Simulation summary

formula  space group  system  method  remark  result
Ir9ZrSc2  #123  -  r2SCAN meta-GGA  -  interband part of Im ε(ω) at a photon energy of 0.5 eV 47; interband part of Im ε(ω) at a photon energy of 0.75 eV 52; interband part of Im ε(ω) at a photon energy of 1 eV 64; interband part of Im ε(ω) at a photon energy of 1.25 eV 53; interband part of Im ε(ω) at a photon energy of 1.5 eV 28; interband part of Im ε(ω) at a photon energy of 2 eV 27
AgSnO5As  #15  Sn on the As site (Sn(As))  r2SCAN with HSE06 band edges  further charges may be stable  E_ZPL (electron capture, initial charge 0) 1.06 eV; E_rel (e⁻ capture at q = 0) 0.67 eV; average phonon energy ⟨ħω⟩ for electron trapping at a defect of charge 0 53 meV; S (Huang–Rhys, lower bound) for e⁻ capture at q = 0 12.7; classical barrier height Eb for radiationless electron capture at defect charge 0 0.06 eV